Calculated properties

We ran DFT-r2SCAN on USi3 [Pm-3m] and found that its elastic constant (C11) is 229 GPa, its elastic constant (C12) is 68.7 GPa and its elastic constant (C44) is 110 GPa. When Ca3Mg7Rh4 [C2/m] is calculated with DFT-r2SCAN, the elastic constant (C11) is 91.3 GPa, the elastic constant (C12) is 50.6 GPa, the elastic constant (C13) is 37.9 GPa, the elastic constant (C22) is 88.2 GPa, the elastic constant (C23) is 47.2 GPa and the elastic constant (C33) is 89.1 GPa.